First-principles data

According to r²SCAN, Pd5Al3 with gold occupying 10 out of 20 palladium sites has a relative volume of formation of -5.04 %, a Δ_fH of -0.607 eV/atom and a decomposition energy (compound minus competing phases) of 0.042 eV/atom.
According to r²SCAN, Pd2Al with antimony occupying 3 out of 8 aluminum sites has a relative volume of formation of -10.3 %, a Δ_fH of -0.685 eV/atom and a decomposition energy (compound minus competing phases) of 0.0096 eV/atom.
At the r²SCAN level, Pt3Sn with Ni on 5 of 15 Pt sites and Pb on 2 of 5 Sn sites (remark: it fails the test of stability) shows a relative volume of formation of -11.5 %, a Δ_fH of -0.249 eV/atom and a decomposition energy (compound minus competing phases) of 0.080 eV/atom.
At the r²SCAN level, Cu10Sb3 with lead occupying 2 out of 6 antimony sites shows a relative volume of formation of -9.36 %, a Δ_fH of 0.1170 eV/atom and a decomposition energy (compound minus competing phases) of 0.1170 eV/atom.